SrGa5 in I4/mmm / r²SCAN / absorption of a small sphere in water (400 to 700 nm): 11 μm²/μm³ / absorption of a small sphere in water (700 to 1350 nm): 4.0 μm²/μm³
CdAl2O4 (cadmium aluminate) in P-42m / PBEsol / lowest optical phonon at the zone centre (negative if imaginary): 110.2 cm⁻¹ / mean electronic relative permittivity: 3.323 / mean lattice thermal conductivity at 300 K: 16.89 W/(m K) / lattice thermal conductivity across the c axis at 300 K: 20.36 W/(m K) / lattice thermal conductivity along the c axis at 300 K: 9.960 W/(m K) / mean lattice thermal conductivity at 300 K with a single isotope of each element: 17.17 W/(m K)
Ni6Ge2Si in P-62m / r²SCAN / shear modulus: 54.8 GPa / Young's modulus: 150 GPa / Poisson ratio: 0.37 / density: 8.40 g/cm³ / hydrostatic bulk modulus: 177 GPa / universal anisotropy index: 4.5
Cu2ZnSnS4 (CZTS) in I-4 / HSE06+SOC / undoped Seebeck coefficient (a, 900 K): -396 μV/K / undoped Seebeck coefficient (c, 900 K): -352 μV/K